Calculated properties

orthorhombic MgGeN2 (Pna21) by PBE → conventional cell volume 193.6 Å³, number of formula units Z 4, volume per atom 12.10 Å³
KNaYScTe4 (P2/m) by PBEsol+D3(BJ)-ATM → conventional cell volume (Z = 1) 239.2 Å³
CoAg₂Al₂ (Fmmm) by PBEsol → conventional cell volume (20 atoms) 302.1 Å³
Sr₅Cu (P4/mmm) by PBEsol → conventional cell volume 251.2 Å³, number of atoms in the cell 6
Na₂NiBr₅ (I4mm) by MS1 → conventional cell volume (16 atoms) 473.3 Å³
NaGaAs (C2/m) by HSE06 → conventional cell volume (12 atoms) 281.0 Å³, volume per atom 23.42 Å³
Ca₄Ga₆O₁₃ (I4̄3m) by TM → conventional cell volume (Z = 2) 735.7 Å³, volume per atom 15.99 Å³
LiVRuSi (P4/nmm) by r2SCAN → conventional cell volume (Z = 2) 107.2 Å³, volume per atom 13.40 Å³
Al₄CO₄ (Cmc2₁) by SevenNet-l3i5 (machine-learned potential) → conventional cell volume 456.6 Å³, number of formula units Z 4
Lu2NbO5(OH) (Pc) by r2SCAN → conventional cell volume (40 atoms) 449.6 Å³
ScGaO₃ (Cm) by PBEsol → conventional cell volume 223.7 Å³, number of atoms in the cell 20, volume per atom 11.19 Å³
NaLi₅H₄At₂ (C222) by PBEsol → conventional cell volume (24 atoms) 371.3 Å³, volume per atom 15.47 Å³